Calculated properties

Task: estimate the r²SCAN+rVV10 result for amorphous As14Se12Te74 (remark: a learned potential made the glass).
Answer: harmonic heat capacity (100 K) 0.179 J/(g K), harmonic heat capacity (150 K) 0.198 J/(g K), harmonic heat capacity (200 K) 0.206 J/(g K), harmonic heat capacity (250 K) 0.210 J/(g K), harmonic heat capacity (300 K) 0.212 J/(g K) and harmonic heat capacity (400 K) 0.215 J/(g K)

Task: estimate the DFT (r2SCAN) result for InSn(1 1 0) surface (space group I41/amd, no. 141) (film 5.1 angstroms in thickness).
Answer: density of states within about 0.2 eV of the Fermi level 0.492 states/eV per atom

Task: estimate the derived from diffusion Monte Carlo on cohesion (with LDA's fixed nodes) and from the RPA on formation and cohesion (on r²SCAN's orbitals) result for LiAl(CO3)2 (space group R-3, no. 148).
Answer: shortfall of the RPA's cohesive energy 0.32 eV per atom

Q: What does DFT (r2SCAN) give for ordered Sc0.125Ga0.875N (space group Cm, no. 8)?
A: The computed non-polar reference's band gap is 1.86 eV.

Task: estimate the r²SCAN+rVV10 with HSE06 band edges result for a CaCd2Sb2(10-11) (P-3m1)/TiO2(100) (P42/mnm) stack.
Answer: valence offset (film less substrate) 3.29 eV and conduction offset (film less substrate) 0.498 eV

Q: What does r²SCAN+U give for NaNi4(PO4)3 (space group Pnnm, no. 58)?
A: The electron mass (along c) is 7.1 m_e, the electron mass (along a) is 9.8 m_e and the electron mass (along b) is 35 m_e.

Task: estimate the r²SCAN+rVV10 result for ordered ZrTe0.5Se1.5 (space group Cc, no. 9).
Answer: electron mass within layers 0.37 m_e, electron density of states mass 1.1 m_e, effective density of conduction states at 300 K 2.9e+19 per cm³, distance to the next conduction band 0.00 eV, hole mass 0.32 m_e and hole mass within layers 0.22 m_e

Q: What does DFT (r2SCAN) give for YSc2PtGa3Ge2 (space group Amm2)?
A: The electrons per atom (filled shells, Y 4d) is 2.2, the band centre from the Fermi level (filled shells, Y 4d) is -3.14 eV, the electrons per atom (filled shells, Sc 3d) is 1.8, the band centre from the Fermi level (filled shells, Sc 3d) is -2.39 eV, the electrons per atom (filled shells, Pt 5d) is 8.9 and the band centre from the Fermi level (filled shells, Pt 5d) is -4.48 eV.

Task: estimate the DFT (r2SCAN) result for ErCuZn2O4 (space group P-3m1) (remark: 4f moments left out).
Answer: magnetic moment 0.00 μB per atom

Task: estimate the r²SCAN + spin-orbit coupling result for C12H18ClNO2 (space group P21, no. 4).
Answer: valence spin splitting 1 meV and conduction spin splitting 0.00 meV

Task: estimate the r²SCAN+D3(BJ) result for NbWO4 (space group Pm) (remark: doubtful: the cell and its end members may not have kept one structure).
Answer: energy of mixing from NbO2 and WO2 in the R3m structure -1.296 meV/atom

Task: estimate the DFT (r2SCAN) result for Sr3Ta6Si4O26 (space group P-62m, no. 189) (at a temperature of 300 K).
Answer: cubic forces at classical thermal displacements percent of harmonic 14, four phonon percent of heat carrying phonons scattering 18 and tunnelling percent of conductivity 51

Task: estimate the r²SCAN+rVV10 result for AgCd2GaS4(100) (Pmn21) with a SrS(100) (Fm-3m) overlayer.
Answer: work of separation 0.47 J/m², shortest distance across 2.65 Å and interface dipole -1.90 eV

Task: estimate the DFT (PBEsol) result for PbSi2Ge (space group Cm, no. 8).
Answer: volume 25.0 Å³ per atom

Task: estimate the hybrid DFT (HSE06) result for the (112) surface of AgCuHgSiS4 (space group I-4) (ending in half a plane of S over S and AgCuHgSi, from the bulk band edges).
Answer: surface ionization energy 6.57 eV

Q: What does r²SCAN with HSE06 band edges give for In on Zn's site in wurtzite ZnSe (space group P63mc) (remark: further charges may be stable)?
A: The unpaired electrons (charge +1) is 0.00 and the unpaired electrons (charge 0) is 1.